[GGA-PBEsol] PtCo₂ (Pnma): unit cell volume = 145.4 Å³, number of atoms in the cell = 12, volume per atom = 12.11 Å³
[WC] V₂CuSe₄ (Fd3̄m): conventional cell volume = 1119 Å³, number of formula units Z = 8, volume per atom = 19.98 Å³
[AM05] Ga₃PAs₂ (P3m1): unit cell volume (6 atoms) = 133.9 Å³
[r²SCAN] ZnP₂ (P4₃2₁2): conventional cell volume = 209.8 Å³, number of formula units Z = 4, volume per atom = 17.48 Å³